First-principles data

Task: estimate the r²SCAN result for cubic inverse perovskite Ca₃GeO.
Answer: cell volume V (5 atoms) 104.1 Å³

Task: estimate the TM result for CoNiP (space group P4/nmm).
Answer: cell volume V (Z = 2) 63.21 Å³

Q: What does r²SCAN give for MnZrGeN3 (space group P63mc)?
A: The unit-cell volume is 145.2 Å³, the number of atoms in the cell is 12 and the volume per atom is 12.10 Å³.

Q: What does GGA-PBEsol give for Cd₂S₂Te₃Zn₃ (space group Cm, no. 8)?
A: The unit cell volume is 527.5 Å³ and the number of formula units Z is 2.

Q: What does SevenNet-l3i5 (machine-learned potential) give for Pd2NiIn4 (space group R-3m)?
A: The volume of the unit cell (hexagonal axes) is 436.6 Å³, the number of atoms in the cell is 21 and the volume per atom is 20.79 Å³.

Q: What does r²SCAN+rVV10 give for LaYO₃ (lanthanum yttriate) (space group C2/m, no. 12)?
A: The volume of the unit cell (Z = 4) is 298.3 Å³.

Q: What does r²SCAN give for Mn₄PSi₃ (space group R3, no. 146)?
A: The unit cell volume (hexagonal axes, 24 atoms) is 278.4 Å³ and the volume per atom is 11.60 Å³.

Q: What does GGA-PBEsol give for Ag₃SiTe₄ (space group Pmn2₁, no. 31)?
A: The cell volume V is 469.0 Å³ and the number of atoms in the cell is 16.

Task: estimate the r²SCAN result for As₂BaMg₂O₈ (space group R3̄, no. 148).
Answer: cell volume V (hexagonal axes, Z = 3) 507.4 Å³

Q: What does r²SCAN give for manganese nickel antimonide (Mn₂NiSb₆) (space group P3̄1m, no. 162)?
A: The unit-cell volume is 210.2 Å³, the number of formula units Z is 1 and the volume per atom is 23.35 Å³.

Q: What does r²SCAN+rVV10 give for barium indium oxide (Ba₁₂In₃O₄) (space group Im3̄, no. 204)?
A: The unit cell volume is 1317 Å³, the number of atoms in the cell is 38 and the volume per atom is 34.66 Å³.

Q: What does rev-vdW-DF2 give for Pb(OH)Cl (lead chloride hydroxide) (space group C2/m, no. 12)?
A: The unit-cell volume is 282.9 Å³, the number of atoms in the cell is 16 and the volume per atom is 17.68 Å³.

Task: estimate the LDA result for potassium mercury lead oxide (K₂HgPbO₄) (space group P2/m, no. 10).
Answer: unit cell volume (8 atoms) 120.1 Å³

Q: What does GGA-PBEsol give for inverse perovskite AlNSc₃?
A: The volume of the unit cell is 83.50 Å³ and the number of formula units Z is 1.

Q: What does GGA-PBEsol give for Co₂HfNi₂Si₄Zr (space group C222, no. 21)?
A: The volume of the unit cell is 263.8 Å³, the number of formula units Z is 2 and the volume per atom is 13.19 Å³.

Q: What does LDA give for La₂MgSe₆Si (space group R3̄, no. 148)?
A: The unit cell volume (hexagonal axes, 30 atoms) is 689.9 Å³ and the volume per atom is 23.00 Å³.

Task: estimate the r²SCAN+rVV10 result for C₁₄H₁₂ClNO₂ (space group P1̄, no. 2).
Answer: cell volume V (60 atoms) 586.2 Å³

Task: estimate the GGA-PBEsol result for the Cs-Na-Au compound Cs₃NaAu₄ (space group Pm3̄m, no. 221).
Answer: volume of the conventional unit cell 329.7 Å³ and number of formula units Z 1

Task: estimate the GGA-PBEsol result for the Sr-Ag-Sn compound SrAgSn₃ (space group I4mm, no. 107).
Answer: unit cell volume (Z = 2) 273.5 Å³

Task: estimate the r²SCAN result for RuCo3Ni4Ge4 (space group P3m1) (remark: doubtful).
Answer: volume of the conventional unit cell (12 atoms) 142.5 Å³

Task: estimate the GGA-PBEsol result for MgMn₃SeTe₃ (space group C2, no. 5).
Answer: volume of the conventional unit cell 451.1 Å³ and number of formula units Z 2

Q: What does GGA-PBE give for titanium tantalum carbide (TiTaC₂) (space group R3̄m, no. 166)?
A: The unit cell volume (hexagonal axes) is 128.5 Å³ and the number of formula units Z is 3.

Task: estimate the r²SCAN result for Co3RhIr2 (space group P21/m).
Answer: unit cell volume 154.1 Å³ and number of formula units Z 2

Q: What does r²SCAN+U give for LiNiO₂ (lithium nickel dioxide) (space group I4₁/amd, no. 141)?
A: The volume of the conventional unit cell is 131.8 Å³ and the number of atoms in the cell is 16.